First-principles data

| formula | symmetry | case | theory | result |
|---|---|---|---|---|
| Ta2W3Mo4 | P-3m1 | V substituting for Mo (next to 1 Mo, 3 Ta and 4 W), 1 in 16 | PBEsol+DMFT | long-time d-shell moment in the paramagnet (maximum over sites) 0.120 μ_B; max. instantaneous d moment 1.804 μ_B |
| tetragonal cesium rubidium copper fluoride (CsRbCu2F6) | I422, No. 97 | - | PBEsol+DMFT | long-time d-shell moment in the paramagnet (maximum over sites) 0.955 μ_B; max. instantaneous d moment 0.981 μ_B |
| orthorhombic calcium rhodium iron phosphide (CaRhFeP2) | F222, No. 22 | - | PBEsol+DMFT | long-time d-shell moment in the paramagnet (maximum over sites) 0.458 μ_B; max. instantaneous d moment 1.756 μ_B; quasiparticle mass renormalization 1.379 |
| tetragonal Ir2RhPt intermetallic | I-4m2, No. 119 | - | PBEsol+DMFT | long-time d-shell moment in the paramagnet (maximum over sites) 0.111 μ_B; max. instantaneous d moment 1.280 μ_B; quasiparticle mass renormalization 1.057 |
| MnRu2Ga | R-3m | +1.5% biaxial strain in the (10-10) plane, other dimensions held | PBEsol+DMFT | long-time d-shell moment in the paramagnet (maximum over sites) 2.925 μ_B; max. instantaneous d moment 3.235 μ_B |
| LaNiGeN | P4/nmm | (100) surface, 3.8 Å film | PBEsol+DMFT | long-time d-shell moment in the paramagnet (maximum over sites) 0.039 μ_B; max. instantaneous d moment 0.974 μ_B; quasiparticle mass renormalization 1.124 |
| Zr2NbVC2N2 | P2/m | 2 + 2 superlattice | PBEsol+DMFT | long-time d-shell moment in the paramagnet (maximum over sites) 0.283 μ_B; max. instantaneous d moment 1.785 μ_B; quasiparticle mass renormalization 1.200 |
| rhombohedral HfTi3C2N2 | R-3m, No. 166 | neutral Ti monovacancy (next to 3 C and 3 N), 32-atom cell | PBEsol+DMFT | long-time d-shell moment in the paramagnet (maximum over sites) 0.101 μ_B; max. instantaneous d moment 1.469 μ_B |
| Ca3CrN3 | Cmcm | - | PBEsol+DMFT | long-time d-shell moment in the paramagnet (maximum over sites) 0.857 μ_B; max. instantaneous d moment 1.830 μ_B; quasiparticle mass renormalization 2.760 |
| orthorhombic silver manganese titanium telluride (AgMnTiTe4) | Imma, No. 74 | - | PBEsol+DMFT | long-time d-shell moment in the paramagnet (maximum over sites) 3.619 μ_B; max. instantaneous d moment 3.763 μ_B |
| hexagonal lanthanum nickel aluminum germanide (La3NiAl3Ge2) | P-62m, No. 189 | - | PBEsol+DMFT | long-time d-shell moment in the paramagnet (maximum over sites) 0.094 μ_B; max. instantaneous d moment 1.021 μ_B; quasiparticle mass renormalization 1.093 |
| trigonal chromium tin carbide (CrSn4C5) | P3m1, No. 156 | - | PBEsol+DMFT | long-time d-shell moment in the paramagnet (maximum over sites) 2.073 μ_B; max. instantaneous d moment 2.613 μ_B |